First-principles data

Within r²SCAN+U, MnNiAsO6 in P-31c is found to have a spin polarisation at Fermi level of -100 %.